Calculations on Zr4W3 (P6/mmm) with PBE yield a D_calc of 10.94 g cm⁻³, a ΔE vs. competing phases of 94 meV/atom, a cohesive energy (E_coh) of 7.14 eV atom⁻¹ and a density of states at the Fermi level of 0.96 per eV per atom.

With r2SCAN+U, we obtain for Ca14Fe4O19 (C2/m) a D_calc of 3.65 g cm⁻³ and a ΔE vs. competing phases of 34 meV/atom.

Calculations on Ca2RhAl (R3m) with r²SCAN yield a D_calc of 3.02 g cm⁻³, a ΔE vs. competing phases of 88 meV/atom, a cohesive energy (E_coh) of 3.80 eV atom⁻¹ and a density of states at the Fermi level of 0.62 per eV per atom.

Calculations on cubic perovskite RbPbCl3 with r2SCAN+rVV10 yield a D_calc of 3.75 g cm⁻³, a ΔE vs. competing phases of 91 meV/atom and a cohesive energy (E_coh) of 3.30 eV atom⁻¹.

With r2SCAN+rVV10, we obtain for CsCl-type YSb (Pm-3m) a D_calc of 6.45 g cm⁻³, a ΔE vs. competing phases of 438 meV/atom, a cohesive energy (E_coh) of 4.54 eV atom⁻¹ and a density of states at the Fermi level of 0.52 per eV per atom. In the lab, YSb (Fm-3m) shows a density of 5.97 g/cm³ (298 K) and a cohesive energy of 911 kJ/mol (heats of formation).

With PBE, we obtain for CeMgF6 (Fm-3m) a D_calc of 3.14 g cm⁻³, a ΔE vs. competing phases of -17 meV/atom and a cohesive energy (E_coh) of 5.25 eV atom⁻¹.

With r²SCAN, we obtain for Th3FeSb5 (P6_3/mcm) a D_calc of 9.36 g cm⁻³, a cohesive energy (E_coh) of 4.65 eV atom⁻¹ and a density of states at the Fermi level of 0.46 per eV per atom.

With r2SCAN+rVV10, we obtain for KBF4 (I4_1/a) a D_calc of 2.69 g cm⁻³ and a cohesive energy (E_coh) of 5.07 eV atom⁻¹. In the lab, KBF4 (orthorhombic, Pnma) shows a density of 2.498 g/cm³.